Computed values

Formula; Symmetry; System; Theory; Remark; Result
rhombohedral Ca3Pt7Cu2; R-3m; -; r²SCAN; -; "interband imaginary permittivity ε″ at 0.5 eV 58; interband imaginary permittivity ε″ at 0.75 eV 36; interband imaginary permittivity ε″ at 1 eV 37; interband imaginary permittivity ε″ at 1.25 eV 38; interband imaginary permittivity ε″ at 1.5 eV 41; interband imaginary permittivity ε″ at 2 eV 22"
rhombohedral Ba2NAt; R-3m; -; r²SCAN+rVV10; -; "barium electric field gradient (Vzz) 1.73 ×10²¹ V/m²; (Vxx − Vyy)/Vzz at the Ba site 0.00; size of the Ba NMR quadrupolar coupling CQ 9.89 MHz; highest nuclear quadrupole resonance frequency of barium 4.94 MHz; nitrogen electric field gradient (Vzz) 0.82 ×10²¹ V/m²; (Vxx − Vyy)/Vzz at the N site 0.00"
orthorhombic Ta2CoB2; Immm; -; r²SCAN; -; "largest atom-resolved magnetic moment 0.66 Bohr magnetons; net magnetization 0.00 T; absolute value of the spin polarization at EF 0.00 %; energy change from FM to the most stable non-FM ordering -12 meV per magnetic atom"
trigonal Rb3KMn2Cl8; P-3m1; -; r²SCAN+U+rVV10; -; Curie-Weiss temperature θCW -3.1 K
monoclinic Al4N3P; Cm; -; GAM; -; lowest ω_opt(Γ) (< 0 if imaginary) 165.6 1/cm
triclinic C2H3KN8O2; P-1; -; r²SCAN and r²SCAN+rVV10; -; highest infrared-active longitudinal optical mode frequency 3601 1/cm
orthorhombic Fe2Rh3Ir3; Pmmm; -; r²SCAN; -; formation enthalpy -0.10 eV per atom
Na6MnF8; Fm-3m; -; HSE; -; calculated E_gap 4.85 eV
monoclinic Sr2AuP; P2_1/m; -; r²SCAN+rVV10; -; "phosphorus electric field gradient (Vzz) -1.42 ×10²¹ V/m²; (Vxx − Vyy)/Vzz at the P site 0.14"
tetragonal TaO(PO4); -; -; r²SCAN; -; static dielectric constant 11.5
rhombohedral Sn4BiSb2; R-3m; -; r²SCAN+rVV10; -; "5s orbital population per Sn atom (occupied states) 1.6; occupied Sn 5s band center relative to the Fermi level -6.75 eV; 5p orbital population per Sn atom (occupied states) 2.3; occupied Sn 5p band center relative to the Fermi level -3.23 eV; 6s orbital population per Bi atom (occupied states) 1.7; occupied Bi 6s band center relative to the Fermi level -10.87 eV"
monoclinic ZnTeO4; P2/c; -; r²SCAN; -; "zinc electric field gradient (Vzz) -5.22 ×10²¹ V/m²; (Vxx − Vyy)/Vzz at the Zn site 0.32; size of the Zn NMR quadrupolar coupling CQ 15.4 MHz; highest nuclear quadrupole resonance frequency of zinc 4.53 MHz; tellurium electric field gradient (Vzz) -9.02 ×10²¹ V/m²; (Vxx − Vyy)/Vzz at the Te site 0.80"
Ag2SnTeS2; Cmc21; -; r²SCAN + spin-orbit coupling; The undoped crystal's own electrons and holes change the coefficient by 10 μV/K or more up to 10¹⁸ per cm³ at 600 K and up to 10¹⁹ at 900 K, and the second set's often at heavier doping and lower temperature too. Those values, of which some even have their sign reversed, hang on the gap, and on giving electrons and holes the same relaxation time. r2SCAN usually makes a gap too narrow. HSE06 gives these bands a gap of 1.06 eV; "conductivity-to-relaxation-time ratio (undoped, a direction, 300 K) 4e-05 ×10¹⁸ per Ω m s; conductivity-to-relaxation-time ratio (undoped, a direction, 600 K) 0.020 ×10¹⁸ per Ω m s; conductivity-to-relaxation-time ratio (undoped, a direction, 900 K) 0.20 ×10¹⁸ per Ω m s; σb/τ (undoped, 300 K) 5.4e-05 ×10¹⁸ per Ω m s; σb/τ (undoped, 600 K) 0.027 ×10¹⁸ per Ω m s; σb/τ (undoped, 900 K) 0.26 ×10¹⁸ per Ω m s"
tetragonal Sr2Cu6Ge2P3; I4/mmm; -; r²SCAN; -; bulk resistivity times mean free path along the axis where the product is largest 44.8 ×10⁻¹⁶ Ω m²
orthorhombic SrSmCuTe3; Cmcm; -; r²SCAN+rVV10; -; Te 5p-band center vs. VBM (occupied states) -2.59 eV
GaBrI2; C2/m; -; PET-OMAD-S+D3(BJ) (machine-learned potential); -; lowest ω_opt(Γ) (< 0 if imaginary) 26.74 1/cm
Tl(0001)/single-layer SnSe junction; -; -; r²SCAN+rVV10; -; "work per unit area to rigidly separate the interface 0.521 J/m2; interlayer spacing at the contact 3.123 angstrom; work function Φ of the contact 3.620 eV; vacuum level shift on adding the 2D layer 0.189 eV"
LiBaGe2; Pnma; -; r²SCAN; -; net spin moment 0.00 μB/atom
cubic La2ZnSn; Fm-3m; -; r²SCAN; -; "interband imaginary permittivity ε″ at 3 eV 11; interband imaginary permittivity ε″ at 5 eV 7.8"
cubic Li2CdSn; F-43m; -; HSE06 + spin-orbit coupling; -; "intrinsic thermopower at 300 K 18 uV/K; intrinsic thermopower at 600 K 31 uV/K; intrinsic thermopower at 900 K 31 uV/K"
CsCuAm2S4; Cmcm; -; HSE; -; calculated minimum direct band gap 0.64 eV
orthorhombic BiAuO3; Pnma; -; r²SCAN+rVV10; -; "single-crystal elastic constant C44 55.9 GPa; single-crystal elastic constant C55 9.3 GPa; single-crystal elastic constant C66 28.1 GPa"
tetragonal SrPdAlSi2; I-4m2; -; r²SCAN; -; "minimum Si–Si interatomic distance 2.44 angstrom; NN Al–Si separation 2.54 angstrom; NN Pd–Si separation 2.54 angstrom; NN Sr–Si separation 3.21 angstrom"
triclinic PbBi6O4(PO4)4; P-1; holes; HSE06 + spin-orbit coupling; -; "Seebeck coefficient at 300 K and a carrier concentration of 1e+18 cm⁻³ 651 uV/K; Seebeck coefficient at 300 K and a carrier concentration of 1e+19 cm⁻³ 454 uV/K; Seebeck coefficient at 300 K and a carrier concentration of 1e+20 cm⁻³ 260 uV/K; Seebeck coefficient at 300 K and a carrier concentration of 1e+21 cm⁻³ 94 uV/K"